zinc-blende ZnS by r2SCAN -> Fröhlich coupling constant αh 1.1, electron Fröhlich coupling constant 0.55
AcURu2 in R-3m by r2SCAN -> mean interband ε″ (800–2500 nm) 35
Ca3In2Si3O12 in Ia-3d, Ca vacancy by r²SCAN with HSE06 band edges (remark: further charges may be stable) -> ZPL energy for electron capture by the -1 charge state 3.47 eV, lattice relaxation energy for electron capture by the -1 charge state 1.31 eV, average phonon energy for electron capture in charge state -1 66 meV, lower bound on the electron–phonon coupling strength (Huang–Rhys S) for electron capture at defect charge -1 19.8, classical electron capture barrier for charge state -1 0.89 eV, emission peak energy for radiative electron capture in charge state -1 2.16 eV
W4GeSi7 in Pmm2 by r2SCAN -> formation energy from the elements -0.25 eV per atom
Au4GeBi2 in P21/m, (110) surface, 9.0 Å film by WC -> work function Φ 4.18 eV
AuSnSb2 in Cmmm by r²SCAN+rVV10 -> Re(ε) at 633 nm -36, ε2 at 633 nm 17
hexagonal Sr-Bi compound Sr5Bi3 in P6_3/mcm, hexagonal by r²SCAN+rVV10 -> ⟨V_Bader⟩(Sr) 23.9 Å³, ⟨V_Bader⟩(Bi) 58.5 Å³
triclinic LiBeBO3 in P-1, triclinic, absolute temperature 300 K by r2SCAN -> lattice thermal conductivity (kL) 21 W m⁻¹ K⁻¹, lattice contribution to thermal conductivity in the isotopically pure limit 21 W m⁻¹ K⁻¹, lattice thermal conductivity at a crystallite size of 100 nm 12 W m⁻¹ K⁻¹, phonon thermal diffusivity 7.5 mm²/s, constant-volume volumetric heat capacity ρc_v 2.76 MJ/(m³ K), heat-capacity-weighted anharmonic linewidth (% of frequency) 1.2
monoclinic gold rhodium sulfide (AuRhS2) in P2/c, monoclinic by r2SCAN -> 5d-projected electron count per Au site in the occupied bands 9.6, centroid of the occupied Au 5d PDOS (E_VBM = 0) -3.66 eV, 4d-projected electron count per Rh site in the occupied bands 7.8, centroid of the occupied Rh 4d PDOS (E_VBM = 0) -3.02 eV, 3p-projected electron count per S site in the occupied bands 4.4, centroid of the occupied S 3p PDOS (E_VBM = 0) -4.38 eV
AgCu5F12 in P-1 by r2SCAN -> formation energy from the elements -1.74 eV per atom
monoclinic sodium copper protactinium selenide (Na2Cu2PaSe4) in C2/m, monoclinic by r2SCAN -> splitting between the top valence band and the next same-spin band 0.51 eV
NbHf5C6 in P-3m1 by LDA (remark: doubtful: it includes the strain energy of another functional's geometry) -> formation energy from the elements -1.01 eV per atom
Pb2HgO2I2 in C2/m by r²SCAN+rVV10 -> one-dimensional r.m.s. amplitude of vibration of iodine atoms at 298 K 0.137 angstrom
Fr2NaYF6 in Fm-3m by r²SCAN shifted to the HSE06 gap with spin–orbit coupling -> energy at which direct absorption first reaches 10 per micrometre 9.12 eV, direct-transition absorption coefficient α(589 nm) 0.00 per μm, ideal PCE at 0.5 μm absorber thickness (direct transitions only) 0.0 %
rhombohedral ordered Sn0.5Ge0.5Te in R3m, rhombohedral by phonons at Γ and the response to a field (r²SCAN+rVV10) -> AMSET input static dielectric constant ε0 29.5, effective polar-mode energy Epo 20 meV
TlMnAuCl6 in C2 by r²SCAN+U+rVV10 shifted to the HSE06 gap -> index of refraction at 589 nm for light polarized 32° from the c-axis 1.87, b-axis refractive index at 589 nm 2.25, index of refraction at 39° to the a-axis for a wavelength of 589 nm 2.34